## NiScTeO<sub>6</sub> (P4<sub>2</sub>nm)
r2SCAN+U results
splitting between the top valence band and the next same-spin band: 0.23 eV

## Cs<sub>2</sub>Rb<sub>2</sub>RhO<sub>4</sub> (Cm)
DFT-HSE06 results
volume: 23.5 Å3/atom

## Ba<sub>3</sub>TiSn<sub>2</sub>O<sub>9</sub> (P-3m1)
DFT-r2SCAN results
highest infrared-active longitudinal optical mode frequency: 752 cm^-1

## CaCr2(PO4)2 (P-1), (001) surface, ending in half a plane of Cr over O and O and, on the other side, ending in half a plane of Cr over O
r2SCAN+U results
average surface energy of the two slab faces: 0.71 J/m2
filled surface-state level above E<sub>v</sub>: 0.15 eV
depth of empty surface states below the conduction band minimum: 0.99 eV
mean direction-averaged surface stress (tensile positive): 0.3 N/m

## MgAl<sub>2</sub>GeO<sub>6</sub> (R3)
DFT-r2SCAN results
static dielectric constant κ: 10.2

## Cr<sub>2</sub>O<sub>2</sub>BrF (Pmm2)
r2SCAN+U+rVV10 results
net magnetization: 1.00 μB/atom

## LiInS2 (R3m)
DFT-HSE06 results
calculated band gap: 1.79 eV
measured: LiInS2 (orthorhombic, Pna21): band gap = 3.57 eV (direct)

## NiCoS<sub>4</sub> (P2<sub>1</sub>/c)
DFT-r2SCAN results
magnitude of e²qQ/h at the Co site: 23.4 MHz
max. NQR freq. (Co): 4.71 MHz

## MoIr<sub>3</sub> (Cmcm)
vdW-DF2 results
remark: doubtful: it includes the strain energy of another functional's geometry
ΔH<sub>f</sub>: -0.14 eV/atom

## CH2ClF (P21), at 2 GPa
rVV10 results
lowest optical phonon frequency at Γ (imaginary shown as negative): 78.57 cm^-1

## K<sub>2</sub>TlUTe<sub>4</sub> (P2/m)
r2SCAN+rVV10 results
total DOS at the Fermi energy calculated with SOC: 0.52 per eV per atom

## Bi<sub>2</sub>AsS<sub>2</sub> (C2/m), at T = 300 K
r2SCAN+rVV10 results
median speed of the phonons responsible for heat conduction along the hardest heat-flow direction: 1.0 km s⁻¹
median τ<sub>ph</sub> (heat carriers, lowest-κ direction): 26 ps

## Na<sub>3</sub>HTe (P6<sub>3</sub>/mmc)
r2SCAN's bands fitted to HSE06's (with spin-orbit coupling) results
HSE06 band gap of the underlying bands, including spin–orbit coupling: 3.26 eV

## BaLaBS<sub>4</sub> (P2<sub>1</sub>/m), (001)-oriented surface, Ba termination above S
DFT-r2SCAN results
direction-averaged surface stress (tensile positive): 0.7 N/m

## Sc4Ru3Ga (R-3m)
DFT-r2SCAN results
Sc 3d projected DOS at the Fermi level (states/eV per Sc atom): 0.45
Ru 4d projected DOS at the Fermi level (states/eV per Ru atom): 0.31
Ga 4s projected DOS at the Fermi level (states/eV per Ga atom): 0.047
Ga 4p projected DOS at the Fermi level (states/eV per Ga atom): 0.35

## La<sub>4</sub>N<sub>2</sub>Te<sub>3</sub> (Pnma)
r2SCAN+rVV10 results
V<sub>zz</sub>(N): -1.20 ×10²¹ V/m²
EFG asymmetry parameter η at the N site: 0.36
magnitude of e²qQ/h at the N site: 0.594 MHz
max. NQR freq. (N): 0.500 MHz

## a-(HfO<sub>2</sub>)<sub>0.633</sub>(Lu<sub>2</sub>O<sub>3</sub>)<sub>0.19</sub>(La<sub>2</sub>O<sub>3</sub>)<sub>0.076</sub>(SiO<sub>2</sub>)<sub>0.101</sub>
r2SCAN+rVV10 results
remark: a learned potential made the glass
average Hf Born effective charge Z*: 4.83 e
average La Born effective charge Z*: 4.17 e
average Lu Born effective charge Z*: 3.71 e
average O Born effective charge Z*: -2.40 e
average Si Born effective charge Z*: 3.39 e

## Cs3Sb2Br9 (P-3m1)
SCAN results
ΔH<sub>f</sub>: -1.32 eV/atom

## hexagonal dysprosium hydroxide, hole carriers
r2SCAN with spin–orbit coupling results
Seebeck coefficient at 600 K and a carrier concentration of 1e+18 cm⁻³: 639 μV K⁻¹
Seebeck coefficient at 600 K and a carrier concentration of 1e+19 cm⁻³: 442 μV K⁻¹
Seebeck coefficient at 600 K and a carrier concentration of 1e+20 cm⁻³: 252 μV K⁻¹
Seebeck coefficient at 600 K and a carrier concentration of 1e+21 cm⁻³: 115 μV K⁻¹

## Pu(SO<sub>4</sub>)(TeO<sub>3</sub>) (P2<sub>1</sub>/c)
r2SCAN+rVV10 results
46 component of the elastic stiffness tensor in Voigt notation: -8.3 GPa

## F-43m InSb(110)/Pnma YF<sub>3</sub>(111)
r2SCAN+rVV10 with HSE06 band edges results
valence band offset ΔE<sub>v</sub> (positive if lower in the substrate): 5.91 eV
conduction band offset ΔE<sub>c</sub> (positive if lower in the substrate): -4.32 eV

## ordered K<sub>1.5</sub>Na<sub>0.5</sub>Se (P-4m2)
DFT-HSE06 results
mass per unit volume: 2.337 g cm⁻³
average nearest-neighbor distance: 3.235 Å
cell parameter a: 5.312 Å
lattice parameter c: 7.507 Å
mean distance between the selenium site and the 8 closest atoms: 3.253 Å

## Ti3CrIn2C2 (P3m1)
DFT-r2SCAN results
unscreened intraband plasma energy: 3.37 eV
lowest principal unscreened plasma frequency: 1.30 eV
energy of the lowest-lying plasmon: 15.24 eV
solar-weighted absorptance of an optically thick sample: 47 %
visible transmittance T<sub>vis</sub> at a film thickness of 10 nm: 22 %
hyperbolic bandwidth: 0.06 eV

## SrCoSb<sub>2</sub> (P2<sub>1</sub>/m)
r2SCAN+rVV10 results
calculated band gap: 0.00 eV